Simulation summary

wurtzite gallium phosphide; r²SCAN; average high-frequency dielectric constant 9.189; mean long-wavelength refractive index 3.031 [experimental value: GaP (F-43m): refractive index = 3.3 (at 1-2 THz); GaP (cubic, F-43m): electronic permittivity = 9.11]
Ba3In2O16P4 in P21/c, (010) surface plane, top layer 2 O, then O, from the bulk band edges; r²SCAN; surface ionization potential (IP) 6.8 eV
chromium arsenide in P63/mmc; r²SCAN; bulk modulus 103 GPa
copper gallium aluminum selenide (Cu2GaAlSe4) in I-4; PET-OMAD-S+D3(BJ) (machine-learned potential); formation energy from the elements -0.5 eV per atom